First-principles data

- Ga8Ni4Sc (I4/mmm): DFT-PBE volume of the unit cell (26 atoms) 372.1 Å³
- Sc2C (discandium carbide) (P63/mmc): DFT (r2SCAN) volume of the unit cell 108.2 Å³, number of atoms in the cell 6, volume per atom 18.03 Å³
- Al6As2PSb3 (Pm): DFT (LDA) volume of the unit cell (12 atoms) 297.0 Å³, volume per atom 24.75 Å³
- Lu2O3 (lutetium(III) oxide) (R-3c): DFT-PBEsol volume of the unit cell (hexagonal axes, 30 atoms) 405.1 Å³